| Formula | Space group | System | Method | Result |
|---|---|---|---|---|
| NiPd4Au6 | C2/m | double counting: fixed, bands: r2scan, kelvin: 600 | r2SCAN+DMFT at 600 K with a fixed double counting, paramagnetic | DMFT bandgap Eg in the PM phase 0.0 eV; DMFT long-time local moment along one axis in the paramagnetic state, maximum over sites 0.69 μ_B; maximum root-mean-square z component of the instantaneous local moment in DMFT 1.02 μ_B |
| Mn3FeSi4 | R3 | double counting: fixed, bands: r2scan, kelvin: 600 | r2SCAN+DMFT at 600 K with a fixed double counting, paramagnetic | DMFT bandgap Eg in the PM phase 0.0 eV; DMFT long-time local moment along one axis in the paramagnetic state, maximum over sites 0.53 μ_B; maximum root-mean-square z component of the instantaneous local moment in DMFT 1.89 μ_B |
| Ti4CrMnInAl | P4/mmm | - | PBEsol+DMFT at 600 K with a fixed double counting, paramagnetic | DMFT bandgap Eg in the PM phase 0.0 eV; effective mass enhancement from dynamical mean-field theory 1.23; DMFT electronic specific heat coefficient per formula unit 17.6 mJ/(mol K²); equal-time local moment from DMFT 1.88 μ_B; long-lived local magnetic moment (DMFT) 0.21 μ_B |
| Fe5Ga3Si2 | Cmcm | double counting: fixed, kelvin: 600 | r2SCAN+DMFT at 600 K with a fixed double counting, paramagnetic | DMFT bandgap Eg in the PM phase 0.0 eV |